At the DFT-r2SCAN level, NaNbSeS (P63mc) (at 600 K) shows a v_median of heat carriers along the axis of smallest κ of 1.4 km s⁻¹ and a median phonon lifetime (heat-carrying modes, minimum-κ direction) of 4.8 ps.

At the DFT-r2SCAN level, MgCd2Hg2Se5 (C2/m, monoclinic) shows a density of states within about 0.2 eV of the Fermi energy of 0.295 states/eV per atom.

According to DFT-r2SCAN, the (121) Y3Ag4Al4 surface (Immm, orthorhombic) has a work function φ of 3.90 eV.

At the r2SCAN+U level, FrNiInF6 (Imma, orthorhombic) shows a maximum spin moment within an atomic sphere of 1.74 Bohr magnetons, an average spin splitting within 1 eV below the valence band maximum of 0.012 eV, an average spin splitting in the lowest 1 eV of unoccupied states of 0.048 eV and an energy by which the best altermagnetic configuration is favored over the best non-altermagnetic one of 0.4 meV per magnetic atom.

According to HSE06 + SOC, electrons in Tl2Se3 (C2/c) has a maximum power factor divided by relaxation time at room temperature of 12 ×10¹⁰ W/(m K² s), a maximum power factor divided by relaxation time at 600 K of 37 ×10¹⁰ W/(m K² s) and a maximum power factor divided by relaxation time at 900 K of 64 ×10¹⁰ W/(m K² s).

According to MS-B86bl, Zn2CdC3N6 (C2/m) has a volume of 11.9 Å3/atom.

According to r2SCAN+U+rVV10, C14H28CoNa2O20 (P-1, triclinic) has a shear modulus of 13.4 GPa, an elastic modulus of 34.9 GPa, a Poisson's ratio of 0.30, a theoretical density of 1.85 g cm⁻³, an incompressibility K of 24.8 GPa and a universal elastic anisotropy index of 2.1.

According to DFT-r2SCAN, Sr4Pd3In (Pmm2, orthorhombic) (remark: metallic, and in good metals electrons carry most of the heat) has a K/μ of 2.43, a longitudinal elastic wave velocity (vl) of 3.22 km s⁻¹, a speed of sound (transverse waves) of 1.66 km s⁻¹, a Debye velocity of 1.86 km s⁻¹, a Debye temperature TD of 179 K and a minimum lattice thermal conductivity κ_min of 0.38 W/(m K).

At the DFT-r2SCAN level, CaPdPtGa2 (P4/nmm, tetragonal) shows a Ca 3d contribution to N(EF) in states per eV per Ca atom of 0.45, a Pd 4d contribution to N(EF) in states per eV per Pd atom of 0.34, a Pt 5d contribution to N(EF) in states per eV per Pt atom of 0.29, a Ga 4s contribution to N(EF) in states per eV per Ga atom of 0.068 and a Ga 4p contribution to N(EF) in states per eV per Ga atom of 0.58.

At the DFT-r2SCAN level, Ta4Mo3Rh (Pmmm, orthorhombic) shows a ΔHf of -0.31 eV/atom.

At the r2SCAN+rVV10 with HSE06 band edges level, a film of titanium diantimonide (110) (I4/mcm) on BaCu2O2(100) (I41/amd) (remark: this method failed a lab check: a barrier's change between two metals on one substrate) shows a Schottky barrier to the conduction band of 0.60 eV and a Schottky barrier to the valence band of 1.99 eV.

According to DFT-r2SCAN, Ag3Te (Pm-3m) has a colour parameter L* of 80, a redness (a*) of -7, a b* value of -4 and a CIELAB chroma C* of 8.

At the r2SCAN+rVV10 shifted to the HSE06 gap level, Rb3Na2TlBi2 (P3m1, trigonal) shows a theoretical absorption edge offset above Eg of 0.36 eV, a threshold energy for direct absorption of 10 per micrometer of 1.18 eV, an absorption coefficient at 589 nm from direct transitions of 45 per μm and a maximum theoretical PV efficiency for a 0.5-micrometer-thick absorber (direct absorption only) of 18.7 %.

According to r2SCAN+rVV10, C13H12FNO4 (P-1) has a Bader volume averaged over C sites of 8.8 Å^3, a Bader volume averaged over H sites of 6.0 Å^3, a Bader volume averaged over O sites of 15.4 Å^3, a Bader volume averaged over N sites of 13.4 Å^3 and a Bader volume averaged over F sites of 15.7 Å^3.

At the SOGGA level, RhPdZnAl (P4mm, tetragonal) shows a Debye temperature (elastic) of 389.3 K.

According to r2SCAN+rVV10, BaZnAs (C2/m, monoclinic) has an interband imaginary permittivity ε″ at 0.5 eV of 1.0, an interband imaginary permittivity ε″ at 0.75 eV of 1.8, an interband imaginary permittivity ε″ at 1 eV of 3.0, an interband imaginary permittivity ε″ at 1.25 eV of 6.6, an interband imaginary permittivity ε″ at 1.5 eV of 7.7 and an interband imaginary permittivity ε″ at 2 eV of 7.4.